Computed values

r2SCAN predicts that tetragonal BaGdCuO2(BO3) (P4bm) (remark: the magnetic order is undecided) has a site magnetic moment (max.) of 6.90 Bohr magnetons, a magnetization of 0.00 T and a min(E_non-FM) − E_FM of -40 meV per magnetic atom.